formula, space group, functional, result
NiZnZr4, "I422, No. 97", r²SCAN, absorption of a small sphere in water (400 to 700 nm) 16 μm²/μm³; absorption of a small sphere in water (700 to 1350 nm) 4.0 μm²/μm³
LaCu3, Pmmn, r²SCAN, mean Bader basin volume (La) 23.6 Å³; mean Bader basin volume (Cu) 16.7 Å³